DFT results

| crystal | symmetry | theory | remark | result |
|---|---|---|---|---|
| Ag2SrTe2 | #69 | PBEsol+D3 | - | cell volume 514.8 Å³; number of formula units Z 4; volume per atom 25.74 Å³ |
| PuTl2Cl6 | #164 | PET-OMat-S (machine-learned potential) | - | cell volume V (9 atoms) 302.4 Å³; volume per atom 33.60 Å³ |
| In3B2As5 | #160 | SevenNet-l3i5 (machine-learned potential) | - | cell volume V (hexagonal axes) 685.4 Å³; number of formula units Z 3 |
| AlZnNd | #189 | PET-OMat-S (machine-learned potential) | - | unit cell volume (9 atoms) 197.8 Å³ |
| Hg2SeTe | #156 | SevenNet-0 (machine-learned potential) | - | unit cell volume (4 atoms) 136.0 Å³; volume per atom 33.99 Å³ |
| PtTa | #129 | mBEEF | - | unit cell volume 64.53 Å³; number of formula units Z 2; volume per atom 16.13 Å³ |
| wurtzite HgTe | #186 | SevenNet-l3i5 (machine-learned potential) | - | volume of the conventional unit cell (Z = 2) 148.1 Å³ |
| Ga2CuNiCo | #156 | LAK | - | unit cell volume 68.74 Å³; number of atoms in the cell 5 |
| Cd4Zn4Se7Te | P3m1 | DFT (r2SCAN) | - | volume of the conventional unit cell 423.4 Å³; number of formula units Z 1 |
| WN2 | #194 | DFT (r2SCAN) | - | cell volume V 56.92 Å³; number of formula units Z 2 |
| TaTlSBr4 | #5 | r²SCAN+rVV10 | - | volume of the unit cell 411.3 Å³; number of atoms in the cell 14; volume per atom 29.38 Å³ |
| Al2InNP2 | #119 | DFT (r2SCAN) | - | conventional cell volume (Z = 2) 213.9 Å³; volume per atom 17.82 Å³ |
| CuNaC2 | #123 | DFT (PBEsol) | - | unit cell volume 67.79 Å³; number of atoms in the cell 4 |
| Na2KAs | #59 | PET-OMat-S (machine-learned potential) | - | unit cell volume 245.9 Å³; number of formula units Z 2 |
| HfRh3 | Pm-3m | SCAN | - | unit cell volume (Z = 1) 58.65 Å³ |
| CoMn5O8 | #12 | PBE+U | - | volume of the unit cell 646.2 Å³; number of atoms in the cell 56 |
| R-Nb2O5 | - | MACE-MPA-0 (machine-learned potential) | - | unit cell volume (Z = 2) 206.1 Å³ |
| WMo2Ta | P4/mmm | DFT (r2SCAN) | - | unit cell volume 65.01 Å³; number of formula units Z 1 |
| VAlO4 | #227 | DFT (r2SCAN) | - | unit-cell volume (Z = 8) 523.8 Å³ |
| In2PAs | R-3m | optB88-vdW | - | unit cell volume (hexagonal axes) 689.8 Å³; number of formula units Z 6 |
| LaSiTe3 | P21/c | r²SCAN+rVV10 | - | conventional cell volume (20 atoms) 642.0 Å³; volume per atom 32.10 Å³ |
| Sn2V2Y | #139 | SevenNet-0 (machine-learned potential) | - | unit-cell volume (10 atoms) 215.1 Å³ |
| CrBaRbO4 | #40 | r²SCAN+U | - | unit cell volume 529.2 Å³; number of atoms in the cell 28; volume per atom 18.90 Å³ |
| W5HfTa2 | #25 | r²SCAN+SOC | - | cell volume V 137.4 Å³; number of atoms in the cell 8; volume per atom 17.17 Å³ |
| InLiS2 | #156 | DFT (PBEsol) | - | unit cell volume (Z = 1) 89.56 Å³; volume per atom 22.39 Å³ |
| Hg2SiO4 | #70 | DFT (LDA) | - | volume of the unit cell (Z = 8) 747.1 Å³ |
| CuFe3Sb4Te4 | #6 | hybrid DFT (HSE06) | not the ground state; doubtful | unit-cell volume 357.7 Å³; number of atoms in the cell 12; volume per atom 29.80 Å³ |
| WAg | Cmmm | rVV10 | - | unit cell volume (4 atoms) 68.61 Å³; volume per atom 17.15 Å³ |
| WTa2C2 | #139 | DFT (PBEsol) | - | volume of the conventional unit cell 121.8 Å³; number of formula units Z 2 |
| Li2O | #225 | DFT (PBE) | - | unit-cell volume (Z = 4) 102.2 Å³; volume per atom 8.514 Å³ |
| InPd3As3 | #6 | r²SCAN+rVV10 | - | unit-cell volume (56 atoms) 1014 Å³; volume per atom 18.10 Å³ |
| WScF6 | #83 | DFT (r2SCAN) | - | unit-cell volume (Z = 1) 131.3 Å³; volume per atom 16.41 Å³ |